DFT results

rhombohedral Ga12 La3 O48 Sb1 Sc7 Y9 (space group R3, No. 146) by r2SCAN => unit cell volume (hexagonal axes, 240 atoms) 3014 Å³